tetragonal CaHf₂N₄Sr (P4mm, #99)
functional: r2SCAN+D3(BJ)-ATM
hole mass (harmonic mean over directions): 0.615 m_e

monoclinic NiSi₂Ta₂ (C2/m, #12)
functional: r²SCAN
elastic constant (C46): 3.8 GPa

Co5PtS8 (F-43m)
functional: r²SCAN
remark: without LO-TO splitting
highest zone-center phonon frequency: 442 cm-1

trigonal OSnTi₇ (P3m1, #156)
functional: r²SCAN
bulk modulus: 135 GPa

orthorhombic Ru₇Ti₂ (Fmmm, #69)
functional: GGA-PBEsol
volume: 14.3 Å³/atom

MnAl2O4 (P4122)
functional: r2SCAN+U
density: 4.19 g/cm³
energy above competing phases: 74 meV/atom
measured: MnAl2O4 (galaxite, Fd-3m): density = 4.04 g/cm³ (natural mineral)

orthorhombic LaMn₂Si₃ (Cmcm, #63)
functional: r²SCAN
states at the Fermi level per eV per atom of its element (La 5d): 0.39
states at the Fermi level per eV per atom of its element (La 4f): 0.069
states at the Fermi level per eV per atom of its element (Mn 3d): 0.54
states at the Fermi level per eV per atom of its element (Si 3p): 0.093

cubic AsLiRhSc (F-43m, #216)
functional: PET-MAD-S 1.6 (machine-learned potential)
longitudinal speed of sound in a polycrystal: 5.169 km/s
transverse speed of sound in a polycrystal: 2.358 km/s
elastic Debye temperature: 321.9 K

monoclinic La₂PuTe₆Tl₃ (C2/m, #12)
functional: r2SCAN+rVV10
electron density of states mass: 13 m_e
effective density of conduction states at 300 K: 1.2e+21 per cm³
distance to the next conduction band of its spin: 0.02 eV
hole mass: 0.44 m_e
hole density of states mass: 0.43 m_e
effective density of valence states at 300 K: 7.2e+18 per cm³

orthorhombic C₄H₇AsO₂S₂ (Fdd2, #43)
functional: HSE06
computed band gap: 4.36 eV

orthorhombic InLuSr₂Te₄ (Imma, #74), ordering with C2/m symmetry, 62% of pairs unlike
functional: AM05
remark: doubtful: it includes the strain energy of another functional's geometry
formation energy: -1.21 eV/atom

monoclinic CaLa₃Se₆Y₂ (C2/m, #12)
functional: r2SCAN+rVV10
elastic constant (C11): 123 GPa
elastic constant (C12): 36.4 GPa
elastic constant (C13): 64.4 GPa
elastic constant (C22): 123 GPa
elastic constant (C23): 64.7 GPa
elastic constant (C33): 99.9 GPa

trigonal Hf₃SSe₅ (P3m1, #156)
functional: rVV10
lowest optical phonon at the zone centre (negative if imaginary): 18.10 cm⁻¹

Ca2BiVO6 (Cmc21)
functional: HSE06
formation energy: -2.54 eV/atom

ScTe2 (Immm)
functional: r2SCAN+rVV10
bulk modulus: 55 GPa

antimony(01-12) contact to zirconium trisulfide monolayer
functional: r2SCAN+rVV10
unrelaxed work of separation: 0.347 J/m²
work function of the contact: 4.236 eV